Calculated properties

monoclinic Cr2GdSbO6 (space group Pc, No. 7), gap: HSE06, wavelength: 589, thickness: 500
functional: r2SCAN with independent particles and HSE06's gap, where absorption reaches 1 per μm
remark: by direct transitions alone, 0.29 eV above the indirect gap
absorption onset (α = 1 μm⁻¹): 3.65 eV

Ca3LaCr2Ti2O12 (space group P1)
functional: r2SCAN+U with independent particles and r2SCAN+U's gap, where absorption reaches 1 per μm
remark: by direct transitions alone, 0.05 eV above the indirect gap
absorption onset (α = 1 μm⁻¹): 0.28 eV